* Sn₂Ir [Fm3̄m]: GGA-PBE unit cell volume 266.5 Å³, number of formula units Z 4
* 1T-HfTe₂: vdW-DF-cx unit cell volume 87.34 Å³, number of formula units Z 1
* Co₆NbGe₄Si₂ [P6̄m2]: GGA-PBEsol unit cell volume 159.0 Å³, number of formula units Z 1
* Au₆Rb₄Cs₂SbAs₃ [Pm]: GGA-PBEsol unit cell volume (16 atoms) 491.8 Å³
* Al₆Ni₂Au₃PtZr₄Hf₂ [Cm]: r²SCAN unit cell volume (Z = 2) 626.3 Å³
* GdHS [P63/mmc]: r²SCAN unit cell volume (6 atoms) 94.02 Å³, volume per atom 15.67 Å³
* Nb₅S₂ [I4/mmm]: rVV10 unit cell volume 251.2 Å³, number of formula units Z 2, volume per atom 17.94 Å³
* Ag₄NbZrSc₂ [Pmm2]: DFT-LDA unit cell volume (8 atoms) 141.8 Å³
* HgCd₂MgTe₄ [Cm]: GGA-PBE unit cell volume 574.9 Å³, number of atoms in the cell 16
* CdLi₂SiSe₂Te₂ [Fmm2]: PET-MAD-S 1.6+D3(BJ) (machine-learned potential) unit cell volume (32 atoms) 842.8 Å³, volume per atom 26.34 Å³
* Ta₆ZrHfGe₄ [Amm2]: GGA-PBEsol unit cell volume 418.1 Å³, number of atoms in the cell 24
* CrNdTeO₆ [P3̄1c]: PBE+U unit cell volume (Z = 2) 242.1 Å³, volume per atom 13.45 Å³
* Ti₄ZrHf [P3m1]: r²SCAN unit cell volume (Z = 3) 344.2 Å³
* SnO₂ [I4̄2d]: HSE unit cell volume 279.7 Å³, number of formula units Z 4, volume per atom 23.30 Å³
* Cu3As [P6322]: DFT-LDA unit cell volume 113.6 Å³, number of formula units Z 2, volume per atom 14.20 Å³
* Bi₂MgO₆ [C2/m]: CHGNet 0.3.0+D3(BJ) (machine-learned potential) unit cell volume (18 atoms) 254.4 Å³, volume per atom 14.13 Å³
* rutile-type ZrO₂ [P4₂/mnm]: DFT-LDA unit cell volume (Z = 2) 73.71 Å³
* BiPbAu [P3m1]: PET-OMat-S (machine-learned potential) unit cell volume 91.79 Å³, number of formula units Z 1, volume per atom 30.60 Å³
* Sn₂Au [Fm3̄m]: DFT-LDA unit cell volume (Z = 4) 291.0 Å³, volume per atom 24.25 Å³
* MgCd7S5Se3 [P3m1]: GGA-PBEsol unit cell volume 413.2 Å³, number of formula units Z 1
* TaO₂F [P4₂/mmc]: GGA-PBEsol unit cell volume (Z = 2) 120.0 Å³
* haydeeite (Cu₃MgO₆H₆Cl₂): rev-vdW-DF2 unit cell volume 194.8 Å³, number of atoms in the cell 18
* Zr₂LaNaO₆ [P4/mmm]: SevenNet-0 (machine-learned potential) unit cell volume 144.0 Å³, number of formula units Z 1
* La4Y4Bi3Sb [I4mm]: r²SCAN+SOC unit cell volume (Z = 2) 776.8 Å³